Computed values

FeCo (P2/c) / MEAM (force field) / volume of the unit cell (8 atoms): 91.12 Å³ / volume per atom: 11.39 Å³
Th7GdLaPb7Cl48 (P1) / r2SCAN+rVV10 / volume of the unit cell: 1982 Å³ / number of atoms in the cell: 64
HfPbO4 (P21212) / r2SCAN / volume of the unit cell (12 atoms): 154.4 Å³
Li4Zn5Ga2SiAs8 (P-42m) / r2SCAN / volume of the unit cell (Z = 1): 384.6 Å³
NaCuGa2O4 (P-6m2) / MACE-MPA-0 (machine-learned potential) / volume of the unit cell: 96.40 Å³ / number of formula units Z: 1
Sn3In (P-6m2) / PET-MAD-S 1.6 (machine-learned potential) / volume of the unit cell (Z = 1): 107.2 Å³
CuCoBa4Si6 (Fmm2) / HSE06 (remark: doubtful) / volume of the unit cell: 1221 Å³ / number of formula units Z: 4
CoTh3Si2 (Pnma) / r2SCAN / volume of the unit cell: 563.5 Å³ / number of atoms in the cell: 24
Ag3AuSc4 (P4/mmm) / r2SCAN+SOC / volume of the unit cell (Z = 1): 157.8 Å³
Fe7Cr5Y (Imm2) / PET-OMat-S (machine-learned potential) / volume of the unit cell (Z = 2): 323.3 Å³ / volume per atom: 12.43 Å³
AuAgMg2 (P4/mmm) / r2SCAN / volume of the unit cell: 71.04 Å³ / number of formula units Z: 1
Al6Cu2RhPt3 (I4mm) / PBEsol / volume of the unit cell (24 atoms): 328.7 Å³
Sn2Si2CGe3 (Amm2) / HSE06 / volume of the unit cell: 343.4 Å³ / number of formula units Z: 2
MoNbB4 (P6/mmm) / PBEsol / volume of the unit cell (Z = 1): 53.03 Å³
Ni12Fe17 (I-43m) / r2SCAN / volume of the unit cell (Z = 2): 667.0 Å³
Sr4SiIBr3 (P-43m) / LDA / volume of the unit cell: 359.1 Å³ / number of atoms in the cell: 9
Ag2ZnSiS4 (I-4) / PBEsol / volume of the unit cell: 322.6 Å³ / number of atoms in the cell: 16 / volume per atom: 20.16 Å³
Ga2B2N3As (Cm) / HSE06 / volume of the unit cell: 168.1 Å³ / number of atoms in the cell: 16 / volume per atom: 10.51 Å³
NaBe2InF8 (C2/m) / r2SCAN / volume of the unit cell (24 atoms): 308.9 Å³ / volume per atom: 12.87 Å³
ordered Sc0.25In0.25Ga0.5N (Pm) / PET-OMat-S (machine-learned potential) / volume of the unit cell (8 atoms): 107.8 Å³
Cu2NiO3 (Cccm) / r2SCAN / volume of the unit cell: 248.6 Å³ / number of atoms in the cell: 24
AlGa2CuIr2Ti3 (Amm2) / r2SCAN / volume of the unit cell (Z = 2): 265.5 Å³
NiB4 (Pnnm) / r2SCAN / volume of the unit cell (Z = 2): 74.00 Å³
GdOH (R-3m) / MACE-MPA-0 (machine-learned potential) / volume of the unit cell (hexagonal axes): 240.0 Å³ / number of formula units Z: 6
BeOsTa (P-62m) / r2SCAN / volume of the unit cell: 117.3 Å³ / number of atoms in the cell: 9
LaI3 (R-3) / PET-OMat-S+D3(BJ) (machine-learned potential) / volume of the unit cell (hexagonal axes, Z = 6): 1106 Å³
GaTa2Zr2B6 (R-3m) / r2SCAN / volume of the unit cell (hexagonal axes, 33 atoms): 371.6 Å³ / volume per atom: 11.26 Å³
Nb2ZrPb3O9 (Pmm2) / PBE / volume of the unit cell (Z = 1): 211.3 Å³
Cd2Co2Ge (P-3m1) / SevenNet-0 (machine-learned potential) / volume of the unit cell: 82.00 Å³ / number of formula units Z: 1
TbAgSn (P63mc) / r2SCAN / volume of the unit cell: 142.8 Å³ / number of atoms in the cell: 6 / volume per atom: 23.80 Å³
CsClO4·H2O (P21) / r2SCAN+rVV10 / volume of the unit cell: 275.2 Å³ / number of atoms in the cell: 18
AsSe2 (C2) / r2SCAN+rVV10 / volume of the unit cell: 635.5 Å³ / number of formula units Z: 8